First-principles data

r2SCAN50+SOC gives SnPbMg2SeTe3 (space group Pm) a computed lowest direct bandgap of 3.157 eV.

evGW0 predicts that InSiO3 (space group No. 162) has a computed E_gap of 4.46 eV.

r²SCAN predicts that Ca3Ga2Ge4 (space group No. 12) has a real part of the relative permittivity at 633 nm of 14 and an imaginary relative permittivity (2nk) at 633 nm of 23.

r2SCAN+rVV10 predicts that a neutral Se vacancy in WSeS (space group P-6m2) (Se-rich) has a formation enthalpy of 2.66 eV.

PET-OMAD-S (machine-learned potential) predicts that SrLaAgSe3 (space group No. 63) has a lowest zone-center optical phonon frequency (negative if imaginary) of 31.43 cm⁻¹.

r²SCAN predicts that MgGa3Ru4(BO3)8 (space group No. 148) has a net spin moment of 0.12 μB/atom.

r2SCAN+U gives ScWF6 (space group No. 148) an energy above the convex hull of 0.0 meV/atom and a ρ of 4.74 g/cc.

r²SCAN predicts that LaZn3As3 (space group No. 62) has an rms displacement of La along the a axis at 298 K of 0.116 Å, an rms displacement u_rms of La along [010] at T = 298 K of 0.083 Å, an rms displacement of La along c at 298 K of 0.097 Å, an rms displacement of Zn along the a axis at 298 K of 0.112 Å, an rms displacement u_rms of Zn along [010] at T = 298 K of 0.104 Å and an rms displacement of Zn along c at 298 K of 0.114 Å.